We ran PBEsol on WTa$_{2}$HfO$_{10}$ [P4mm] and found that its unit cell volume (Z = 1) is 200.6 Å³.

When NiTiZr [P4/nmm] is calculated with PBEsol, the unit cell volume is 95.99 Å³ and the number of atoms in the cell is 6.

We ran vdW-DF-cx on Al$_{2}$Cu$_{3}$Ni [P$\bar{3}$m1] and found that its unit cell volume is 74.70 Å³ and its number of atoms in the cell is 6.

When Ga$_{4}$Au$_{4}$K [I422] is calculated with r²SCAN, the unit cell volume (Z = 2) is 383.2 Å³ and the volume per atom is 21.29 Å³.

When Bi$_{2}$Ag$_{2}$O$_{2}$SSe [P4mm] is calculated with rev-vdW-DF2, the unit cell volume (8 atoms) is 147.3 Å³.

We ran r²SCAN on Hf2Zr3TaC3N3 [P2/m] and found that its unit cell volume (Z = 1) is 144.4 Å³.

We ran rev-vdW-DF2 on PdYSi [P6$_{3}$/mmc] and found that its unit cell volume (6 atoms) is 116.1 Å³.

We ran vdW-DF3-opt1 on Al$_{2}$GaPAs$_{2}$ [I$\bar{4}$m2] and found that its unit cell volume is 264.5 Å³ and its number of atoms in the cell is 12.

We ran PBE on Ti$_{2}$HfSi$_{3}$C$_{6}$ [Cm] and found that its unit cell volume is 296.4 Å³ and its number of atoms in the cell is 24.

When SnCr$_{2}$V [Fm$\bar{3}$m] is calculated with SevenNet-0 (machine-learned potential), the unit cell volume is 225.6 Å³ and the number of formula units Z is 4.

We ran r²SCAN on Bi$_{2}$LiCs [R$\bar{3}$m] and found that its unit cell volume (hexagonal axes, 12 atoms) is 508.9 Å³ and its volume per atom is 42.41 Å³.

We ran r2SCAN+rVV10 on Cu$_{3}$IrSc$_{4}$ [P4/mmm] and found that its unit cell volume (8 atoms) is 133.4 Å³ and its volume per atom is 16.67 Å³.

When W$_{3}$GeSi$_{5}$ [Fmm2] is calculated with PBEsol, the unit cell volume (36 atoms) is 490.2 Å³ and the volume per atom is 13.62 Å³.

When GaNbTiC [P$\bar{3}$m1] is calculated with LDA, the unit cell volume is 107.5 Å³ and the number of atoms in the cell is 8.

We ran r²SCAN on MoCoIr2 [Cmcm] and found that its unit cell volume is 217.9 Å³ and its number of atoms in the cell is 16.

We ran r²SCAN on BiCsO$_{2}$ [C2/c] and found that its unit cell volume is 393.0 Å³ and its number of atoms in the cell is 16.

When Sr2Ru4Si2AsP [Amm2] is calculated with r²SCAN, the unit cell volume (20 atoms) is 367.7 Å³.

We ran PBE on cubic HfPbO$_{3}$ [Pm$\bar{3}$m] and found that its unit cell volume is 72.44 Å³ and its number of formula units Z is 1.

We ran r2SCAN+rVV10 on PdCl$_{2}$ [Cmcm] and found that its unit cell volume is 274.9 Å³, its number of formula units Z is 4 and its volume per atom is 22.91 Å³.

We ran HSEsol on Ti3Mo5 [Fmmm] and found that its unit cell volume is 486.1 Å³, its number of formula units Z is 4 and its volume per atom is 15.19 Å³.

When AlW$_{3}$Ta$_{4}$ [Pmmm] is calculated with r2SCAN+SOC, the unit cell volume is 134.4 Å³ and the number of atoms in the cell is 8.

We ran r2SCAN+rVV10 on Pd$_{2}$Co$_{3}$Ge$_{3}$ [P3m1] (remark: doubtful) and found that its unit cell volume (8 atoms) is 107.9 Å³.

We ran PBEsol on Pb4MgTe3Se2 [I4mm] and found that its unit cell volume is 607.4 Å³, its number of formula units Z is 2 and its volume per atom is 30.37 Å³.

We ran r2SCAN+D4 on Cs$_{2}$SeCl$_{2}$Br$_{4}$ [I4/mmm] and found that its unit cell volume is 601.7 Å³, its number of formula units Z is 2 and its volume per atom is 33.43 Å³.

We ran PET-OMat-S+D3(BJ) (machine-learned potential) on ZnCd$_{2}$MgTe$_{4}$ [R3m] and found that its unit cell volume (hexagonal axes) is 782.8 Å³ and its number of formula units Z is 3.

We ran PBEsol on bcc Rb and found that its unit cell volume (2 atoms) is 172.4 Å³ and its volume per atom is 86.18 Å³.

We ran LDA on In$_{4}$TeSe$_{2}$S [R3m] and found that its unit cell volume (hexagonal axes) is 682.3 Å³ and its number of atoms in the cell is 24.

We ran r²SCAN on Pa$_{3}$CeO$_{8}$ [R$\bar{3}$m] and found that its unit cell volume (hexagonal axes, Z = 3) is 494.6 Å³ and its volume per atom is 13.74 Å³.

When Cu$_{3}$AsTe$_{4}$ [Cm] is calculated with r2SCAN+rVV10, the unit cell volume (Z = 2) is 416.8 Å³.

When TaSi$_{5}$C$_{6}$ [P3m1] is calculated with LDA, the unit cell volume is 129.6 Å³ and the number of formula units Z is 1.

When AlGa$_{4}$Sb$_{5}$ [I$\bar{4}$m2] is calculated with MACE-MPA-0+D3(BJ) (machine-learned potential), the unit cell volume is 574.7 Å³, the number of formula units Z is 2 and the volume per atom is 28.74 Å³.

When Ir$_{6}$MnTa [P4/mmm] is calculated with MACE-MPA-0 (machine-learned potential), the unit cell volume (Z = 1) is 117.8 Å³.